r2SCAN meta-GGA predicts that GeV4S8 [F-43m] has a mean local plus induced spin moment per V atom of 1.55 μB. r2SCAN meta-GGA predicts that Mg8AgAu2 [C2/m] has a reflectivity at 450 nm of 83 %, a reflectivity at 550 nm of 84 %, a reflectivity at 633 nm of 84 % and a reflectivity at 650 nm of 84 %.